Simulation summary

potassium silver telluride (K5AgTe3) (P-62m, hexagonal) was studied in LDA, where its unit cell volume (9 atoms) equals 344.7 Å³.